Computed values

At the LDA level, Ta2Pb [I4/mmm] shows a lowest q = 0 optical phonon frequency ν_opt (minus sign if imaginary) of 121.9 cm-1.
At the GGA-PBEsol level, La2RhC [Immm] shows a lowest q = 0 optical phonon frequency ν_opt (minus sign if imaginary) of 44.76 cm-1, an EPC constant λ of 0.556 and a mean free path le of conduction electrons at 300 K of 3.611 nm.
At the GGA-PBEsol level, Sn5Pb4Si [R3m] shows a lowest q = 0 optical phonon frequency ν_opt (minus sign if imaginary) of 14.45 cm-1.
According to PET-OMat-S (machine-learned potential), AgSn2 [Fm-3m] (on the lattice of CuSn2) has a lowest q = 0 optical phonon frequency ν_opt (minus sign if imaginary) of 108.9 cm-1.
At the r²SCAN level, CuAu-ordered copper gallium sulfide shows a lowest q = 0 optical phonon frequency ν_opt (minus sign if imaginary) of 87.50 cm-1.
At the r2SCAN+D3(BJ) level, hydrogen bromide phase III [Cmc21] (at 1.5 GPa) shows a lowest q = 0 optical phonon frequency ν_opt (minus sign if imaginary) of 60.35 cm-1.
At the rVV10 level, SnClI [Pnma] shows a lowest q = 0 optical phonon frequency ν_opt (minus sign if imaginary) of 23.56 cm-1.
According to GGA-PBEsol, W2CuPd3 [Pmm2] has a lowest q = 0 optical phonon frequency ν_opt (minus sign if imaginary) of 66.63 cm-1.